| Crystal | Space group | Theory | Remark | Result |
|---|---|---|---|---|
| PbSrZr2O6 | P4/mmm, No. 123 | DFT (r2SCAN) | - | unit cell volume (Z = 1) 143.3 Å³; volume per atom 14.33 Å³ |
| In3AlNSb3 | Pmm2, No. 25 | PET-OMat-S (machine-learned potential) | - | unit cell volume 229.9 Å³; number of formula units Z 1 |
| MnTe2 | P-3m1, No. 164 | rev-vdW-DF2 | - | unit cell volume 75.24 Å³; number of formula units Z 1 |
| ordered Hf0.5Ti0.5O2 | C2/m, No. 12 | DFT-PBEsol | - | unit cell volume (24 atoms) 303.1 Å³ |
| Mg3NiO4 | Pm-3m, No. 221 | rigid-ion Morse (force field) | - | unit cell volume 75.53 Å³; number of atoms in the cell 8; volume per atom 9.441 Å³ |
| rutile MoO2 | P4_2/mnm, No. 136 | DFT-PBEsol | - | unit cell volume 67.37 Å³; number of atoms in the cell 6 |
| GeO2 | I4_1/amd, No. 141 | MACE-MPA-0 (machine-learned potential) | - | unit cell volume 130.1 Å³; number of atoms in the cell 12; volume per atom 10.84 Å³ |
| ZrS2 | P6_3/mmc, No. 194 | PBE+D3(BJ) | - | unit cell volume 128.8 Å³; number of formula units Z 2 |
| Cs2SnI6 | Fm-3m, No. 225 | rSCAN | - | unit cell volume (36 atoms) 1660 Å³ |
| GdAuSn | P6_3mc, No. 186 | DFT (r2SCAN) | - | unit cell volume (Z = 2) 143.6 Å³; volume per atom 23.93 Å³ |
| Y2NiRhB2N2 | P-4m2 | DFT (r2SCAN) | - | unit cell volume (Z = 1) 95.44 Å³ |
| KLiHfTe3 | P2_1/m, No. 11 | r2SCAN+rVV10 | - | unit cell volume (Z = 2) 371.8 Å³ |
| TlBiF6 | R-3, No. 148 | DFT-PBE | - | unit cell volume (hexagonal axes, Z = 3) 456.5 Å³ |
| Mg2AuAg | Fm-3m | DFT-PBEsol | - | unit cell volume 277.6 Å³; number of formula units Z 4 |
| Sn5Ge3Si4 | P3m1 | PET-OMat-S (machine-learned potential) | - | unit cell volume (Z = 1) 331.2 Å³ |
| 1T-GeI2 | - | revPBE | it relaxed far from the starting structure | unit cell volume 158.7 Å³; number of atoms in the cell 3 |
| Br | I-43m, No. 217 | PET-OMat-S+D3(BJ) (machine-learned potential) | - | unit cell volume 849.3 Å³; number of atoms in the cell 16; volume per atom 53.08 Å³ |
| Ag3Tl3Te4Se2 | C2/m, No. 12 | DFT-PBEsol | - | unit cell volume 615.3 Å³; number of atoms in the cell 24 |
| Cd3In2Te6 | R3 | r2SCAN+rVV10 | - | unit cell volume (hexagonal axes) 1165 Å³; number of formula units Z 3 |
| MnGeO3 | P21/c | r2SCAN+U | - | unit cell volume (20 atoms) 214.2 Å³; volume per atom 10.71 Å³ |
| GaSnICl4 | C2/m, No. 12 | r2SCAN+rVV10 | - | unit cell volume 949.2 Å³; number of atoms in the cell 28 |
| Zn2HgTe3 | I2_12_12_1, No. 24 | DFT (r2SCAN) | - | unit cell volume (24 atoms) 665.3 Å³; volume per atom 27.72 Å³ |
| Li3Sb | Fm-3m, No. 225 | DFT-PBEsol | - | unit cell volume 275.7 Å³; number of atoms in the cell 16 |
| Na3Ag3Sb2 | R-3m, No. 166 | DFT (LDA) | - | unit cell volume (hexagonal axes, 24 atoms) 567.6 Å³; volume per atom 23.65 Å³ |